Task: estimate the r²SCAN result for hexagonal MnRuGe [P6_3/mmc] (lattice fixed to that of MnCoGe) (remark: doubtful).
Answer: orbital contribution to the magnetic moment of the most magnetic element 0.013 μ_B